Computed values

La3Cd [Pm-3m]; PET-MAD-S 1.6 (machine-learned potential); unit-cell volume (4 atoms): 127.8 Å³
C1 N3 Ta4 [Cmmm]; LAK; unit-cell volume: 178.0 Å³; number of formula units Z: 2; volume per atom: 11.13 Å³
Cd3Be5Te8 [R3m]; r2SCAN; unit-cell volume (hexagonal axes, Z = 3): 1302 Å³
zirconium dihydride [I41/amd]; PBE; unit-cell volume (12 atoms): 146.7 Å³
zinc-blende magnesium selenide; r2SCAN+rVV10; unit-cell volume: 208.4 Å³; number of atoms in the cell: 8; volume per atom: 26.05 Å³
indium(III) nitride; LDA; unit-cell volume (Z = 2): 61.08 Å³
monoclinic potassium hexafluoroyttrate; r2SCAN; unit-cell volume (20 atoms): 369.6 Å³; volume per atom: 18.48 Å³
niobium tungsten oxide (NbWO4) [I-4m2]; PET-OMAD-S (machine-learned potential); unit-cell volume: 135.0 Å³; number of atoms in the cell: 12
tin zinc oxide (Sn3ZnO4) [P4mm]; rVV10; unit-cell volume: 144.8 Å³; number of atoms in the cell: 8
Ba1 Ge1 O6 S1 [P-1]; r2SCAN; unit-cell volume (Z = 8): 1066 Å³
tantalum diselenide [P63/mmc]; LDA; unit-cell volume: 124.9 Å³; number of formula units Z: 2; volume per atom: 20.82 Å³
AlSiP [R3m]; SCAN+rVV10; unit-cell volume (hexagonal axes): 365.4 Å³; number of atoms in the cell: 18
vanadium tin sulfide (VSn2S6) [P-3m1]; PBE+D3(BJ); unit-cell volume: 184.9 Å³; number of formula units Z: 1; volume per atom: 20.55 Å³
Al7 As7 Cl1 Ga6 Mo1 Sb6 [R3]; r2SCAN+rVV10; unit-cell volume (hexagonal axes, 84 atoms): 2167 Å³; volume per atom: 25.80 Å³
gold indium germanide (Au5InGe) [P4/mmm]; r2SCAN; unit-cell volume: 131.7 Å³; number of atoms in the cell: 7; volume per atom: 18.82 Å³
Ag-In compound AgIn [P3m1]; MACE-MPA-0 (machine-learned potential); unit-cell volume (Z = 2): 87.26 Å³
rubidium tantalum oxide (Rb3TaO8) [I-42m]; MACE-MPA-0 (machine-learned potential); unit-cell volume (Z = 2): 428.2 Å³
cesium sodium cadmium chloride (CsNa2Cd2Cl7) [I4/mmm]; r2SCAN+rVV10; unit-cell volume: 613.2 Å³; number of formula units Z: 2; volume per atom: 25.55 Å³
Tb-Mn-Ni compound TbMn4Ni [P-62m]; PBE; unit-cell volume: 285.3 Å³; number of atoms in the cell: 18; volume per atom: 15.85 Å³
tungsten telluride [R3m]; optB88-vdW; unit-cell volume (hexagonal axes, Z = 3): 242.0 Å³
B3 C2 Y2 [Cmmm]; r2SCAN; unit-cell volume (Z = 2): 169.4 Å³; volume per atom: 12.10 Å³
Zr-Hg compound Zr3Hg [Pm-3n]; PBEsol; unit-cell volume (8 atoms): 167.9 Å³
Ga1 In1 N1 Sb1 [Pmn21]; PBEsol; unit-cell volume: 153.8 Å³; number of atoms in the cell: 8; volume per atom: 19.23 Å³
sodium palladium phosphide (NaPd4P2) [Cmmm]; r2SCAN+rVV10; unit-cell volume (14 atoms): 217.0 Å³
BaMgCdAs2 [P4/nmm]; HSE06+D3; unit-cell volume: 244.9 Å³; number of formula units Z: 2; volume per atom: 24.49 Å³
Br2 Pt1 Se2 [C2/m]; r2SCAN+rVV10; unit-cell volume (Z = 2): 246.9 Å³; volume per atom: 24.69 Å³
TiB [Pnma]; MACE-MPA-0 (machine-learned potential); unit-cell volume: 83.81 Å³; number of atoms in the cell: 8; volume per atom: 10.48 Å³
ordered TaPtGa0.5Al0.5 [P-4m2]; r2SCAN; unit-cell volume (6 atoms): 109.4 Å³; volume per atom: 18.24 Å³
Pb3SnTe4 [C2/m]; r2SCAN; unit-cell volume (16 atoms): 547.9 Å³
cubic Li3Bi [Fm-3m]; PBEsol; unit-cell volume (Z = 4): 293.5 Å³
Ti2Nb3N5 [C2/m]; PET-MAD-S 1.6 (machine-learned potential); unit-cell volume: 205.1 Å³; number of atoms in the cell: 20
Au-Ag-Sn-Bi compound Au7Ag3Sn2Bi3 [P3m1]; PET-OMAD-S (machine-learned potential); unit-cell volume (Z = 1): 334.4 Å³